Au8Ag (I4/mmm); GGA-PBEsol; volume of the conventional unit cell: 306.8 Å³; number of atoms in the cell: 18; volume per atom: 17.05 Å³
SrYSi (P4/nmm); r2SCAN meta-GGA; volume of the conventional unit cell (Z = 2): 182.9 Å³
B19 WIr; r2SCAN+SOC; volume of the conventional unit cell (Z = 2): 59.49 Å³; volume per atom: 14.87 Å³
ZrCd₂ (I4/mmm); GGA-PBEsol; volume of the conventional unit cell: 122.5 Å³; number of formula units Z: 2
Al₂ZrN₃ (P6₃mc); r2SCAN meta-GGA; volume of the conventional unit cell (Z = 2): 135.4 Å³; volume per atom: 11.28 Å³
Na3As-type Na₃P; HSE06 hybrid DFT; volume of the conventional unit cell: 184.4 Å³; number of formula units Z: 2
FrAgSnCl₂F₄ (C2); HISS; volume of the conventional unit cell (Z = 2): 470.5 Å³
AlThF₇ (P2₁); r2SCAN meta-GGA; volume of the conventional unit cell (Z = 2): 252.4 Å³
ZrTiN2 (P4/mmm); GGA-PBE; volume of the conventional unit cell: 44.09 Å³; number of formula units Z: 1
WAu4 (I4/m); GGA-PBEsol; volume of the conventional unit cell (Z = 2): 166.0 Å³
zinc-blende SiGe; PET-OMAD-S (machine-learned potential); volume of the conventional unit cell: 169.6 Å³; number of formula units Z: 4
ScAlSi (I4/mmm); GGA-PBEsol; volume of the conventional unit cell (Z = 4): 203.0 Å³
PtSbPS₄ (P2₁/m); r2SCAN+rVV10; volume of the conventional unit cell: 297.8 Å³; number of atoms in the cell: 14; volume per atom: 21.27 Å³
InGaTe2 (P3m1); rVV10; volume of the conventional unit cell: 273.9 Å³; number of atoms in the cell: 8
Au₂InAl₂ (P6₃/mmc); r2SCAN meta-GGA; volume of the conventional unit cell: 197.6 Å³; number of atoms in the cell: 10
Sr₅Bi₂O₂ (Ima2); r2SCAN meta-GGA; volume of the conventional unit cell: 1093 Å³; number of formula units Z: 4
Zn₂TiSnO₆ (R3); r2SCAN+D3(BJ); volume of the conventional unit cell (hexagonal axes, Z = 3): 323.0 Å³
MgCdHf2O6 (Pmn21); GGA-PBEsol; volume of the conventional unit cell: 233.7 Å³; number of formula units Z: 2
K₂AlH₅ (P4/mmm); PBEsol+D3(BJ); volume of the conventional unit cell: 112.9 Å³; number of formula units Z: 1
Zr₂ZnIn (P4/mmm); OFR2; volume of the conventional unit cell: 78.60 Å³; number of atoms in the cell: 4; volume per atom: 19.65 Å³
Mg₂ZrO₄ (P4₁22); r2SCANh; volume of the conventional unit cell (28 atoms): 328.2 Å³; volume per atom: 11.72 Å³
Nb₅Mo₃ (P4/mmm); WC; volume of the conventional unit cell: 133.0 Å³; number of atoms in the cell: 8
Mg2SiO4 (I-42d); DFT-LDA; volume of the conventional unit cell (Z = 4): 296.2 Å³; volume per atom: 10.58 Å³
LiCaN (Pnma); GGA-PBE; volume of the conventional unit cell: 172.3 Å³; number of formula units Z: 4